crystal & symmetry & theory & remark & result \\
\hline
RbLi2ScAs2 & P-3m1 & r2SCAN meta-GGA & - & volume of the unit cell 135.0 Å³; number of formula units Z 1; volume per atom 22.50 Å³ \\
MgZrS2 (magnesium zirconium sulfide) & P63/mmc & r2SCAN meta-GGA & - & conventional cell volume (Z = 2) 141.6 Å³ \\
NiFe2O4 & C2/m & r2SCAN+U & - & conventional cell volume (56 atoms) 588.0 Å³ \\
NaCdAs (sodium cadmium arsenide) & Pnma & WC & - & cell volume 269.7 Å³; number of atoms in the cell 12; volume per atom 22.47 Å³ \\
Ca2TiGeP4 & I-4 & DFT (PBEsol) & - & conventional cell volume (16 atoms) 358.7 Å³ \\
Mn2FeAl intermetallic & F-43m & HSE06 hybrid DFT & - & cell volume (Z = 4) 244.0 Å³; volume per atom 15.25 Å³ \\
NaBaAs (sodium barium arsenide) & P63/mmc & HSE06 hybrid DFT & - & unit cell volume (Z = 2) 185.1 Å³; volume per atom 30.85 Å³ \\
Sc4AlGa3O12 & R3 & SevenNet-l3i5 (machine-learned potential) & - & unit-cell volume (hexagonal axes) 650.4 Å³; number of atoms in the cell 60 \\
PbIn16Se7S16 & C2 & HSE06 hybrid DFT & - & unit cell volume (Z = 4) 5040 Å³; volume per atom 31.50 Å³ \\
HfSi2O6 & Cm & MACE-MPA-0 (machine-learned potential) & - & volume of the conventional unit cell 178.9 Å³; number of formula units Z 2; volume per atom 9.939 Å³ \\
LuCr2Fe10 & Immm & DFT (PBE) & - & volume of the unit cell 323.2 Å³; number of formula units Z 2 \\
C7H10CuN2O6 & P-1 & r2SCAN+rVV10 & - & cell volume V 451.9 Å³; number of atoms in the cell 52 \\
rhombohedral tetraboron carbide & R-3m & vdW-DF3-opt2 & - & cell volume (hexagonal axes) 331.2 Å³; number of atoms in the cell 45 \\
Mn3Ga2Al2 & I4/mmm & r2SCAN meta-GGA & - & unit cell volume 200.1 Å³; number of formula units Z 2; volume per atom 14.29 Å³ \\
C3H5N9 & P-1 & r2SCAN+D3(BJ) & - & cell volume (Z = 2) 325.8 Å³ \\
Fe2P-type Mn2P & P-62m & r2SCAN meta-GGA & - & unit cell volume 112.0 Å³; number of atoms in the cell 9 \\
gray As & R-3m & PET-OMAD-S (machine-learned potential) & doubtful: it relaxed to a cell whose proportions differ from the given one's by over 8% & conventional cell volume (hexagonal axes) 124.3 Å³; number of atoms in the cell 6 \\
NbVMo2 intermetallic & P4/mmm & OFR2 & - & volume of the conventional unit cell (4 atoms) 61.30 Å³ \\
gamma-germanium(II) telluride & Pnma & r2SCAN+rVV10 & - & cell volume V 213.8 Å³; number of atoms in the cell 8 \\
Ta4ReWMnV & Pmm2 & r2SCAN meta-GGA & - & volume of the unit cell 377.7 Å³; number of formula units Z 3; volume per atom 15.74 Å³ \\
SnTa2S6 (tin tantalum sulfide) & P-1 & rev-vdW-DF2 & - & unit cell volume 184.5 Å³; number of formula units Z 1 \\
Hf2MoPd & Fm-3m & r2SCAN+D3(BJ)+SOC & - & unit cell volume (16 atoms) 280.8 Å³ \\
B20 rhodium monogermanide & - & r2SCAN meta-GGA & - & unit cell volume 118.1 Å³; number of formula units Z 4 \\
InGaB2P3Sb & Cm & DFT (PBEsol) & - & cell volume V 286.6 Å³; number of formula units Z 2 \\